Computed values

| crystal | symmetry | system | functional | result |
|---|---|---|---|---|
| tetragonal Ni$_{2}$Be$_{2}$Ga | I4/mmm | - | r2SCAN | total magnetic moment per atom 0.00 μ_B/atom |
| AgGa(SeO4)2 | C2/m | at 300 K | r2SCAN | median group velocity of heat-carrying phonons 2.0 km s⁻¹; median lifetime of heat-carrying phonons 0.86 ps |
| Cu3Cr4Te8 | Imm2 | - | r2SCAN | electronic DOS at the Fermi energy 0.22 per eV per atom |
| TlBiSnS3 | P21/m | - | r2SCAN+rVV10 shifted to the HSE06 gap | n(0) 3.57; optical dielectric constant 12.7; optical constant n at 589 nm 4.63; long-wavelength birefringence 0.218; birefringence at 589 nm 0.544; photon energy hν at the 1 per micron onset of direct absorption 1.53 eV |
| NaCuUTe3 | Cmcm | - | r2SCAN+rVV10 | EFG V$_{zz}$ (Na) -0.25 ×10²¹ V/m²; EFG asymmetry (Na) 0.03; size of the Na NMR quadrupolar coupling C$_{Q}$ 0.631 MHz; highest-frequency Na NQR line 0.315 MHz; EFG V$_{zz}$ (Cu) -0.42 ×10²¹ V/m²; EFG asymmetry (Cu) 0.46 |
| Zn4TeS3 | Pmn21 | temperature: 600, bands: hse06, carriers: holes, doping: 19 | AMSET without the carriers' screening of phonons (r2SCAN's bands fitted to HSE06's, without spin-orbit coupling) | μ$_{h}$ (AMSET, 600 K) 10 cm2/V·s; μ$_{h}$ (AMSET, 600 K, second-best axis) 5 cm2/V·s; fraction of hole scattering due to polar phonons in the pure crystal at 600 K 94 %; inverse hole lifetime due to polar phonons in the impurity-free crystal at 600 K 181.7 per ps; AMSET carrier mobility at a p-type doping level of 10¹⁹ cm⁻³ and T = 600 K 8 cm2/V·s; σ (p = 10¹⁹ cm⁻³, 600 K, AMSET) 12 S/cm |
| SrHfZn4 | P6/mmm | - | r2SCAN | mean atoms-in-molecules (AIM) basin volume for Sr 21.1 Å3; mean atoms-in-molecules (AIM) basin volume for Hf 15.8 Å3; mean atoms-in-molecules (AIM) basin volume for Zn 21.4 Å3 |
| monoclinic K$_{2}$NpGeSe$_{4}$ | P2/m | - | r2SCAN+rVV10 shifted to the HSE06 gap | theoretical absorption edge offset above E$_{g}$ 0.02 eV; photon energy hν at the 10 per micron onset of direct absorption 3.07 eV; direct absorption coefficient at 589 nm 3.8 per μm; ideal PCE at 0.5 μm absorber thickness (direct transitions only) 31.2 % |
| tetragonal SrAl$_{2}$Po$_{4}$ | I422 | - | PBEsol | average electron effective mass 0.23 m0 |
| rhombohedral HfSn(BO$_{3}$)$_{2}$ | R$\bar{3}$ | - | r2SCAN | ΔE(VB1–VB2) 1.23 eV |
| triclinic CsMnTiS$_{3}$ | P$\bar{1}$ | - | r2SCAN | convex hull distance ΔE$_{hull}$ 61 meV atom⁻¹; cohesive energy (E$_{coh}$) 4.35 eV/atom; density 3.81 g/cc |
| rhombohedral Ag$_{12}$TeO$_{7}$ | R$\bar{3}$ | - | r2SCAN | EFG V$_{zz}$ (Te) 0.58 ×10²¹ V/m²; EFG asymmetry (Te) 0.00 |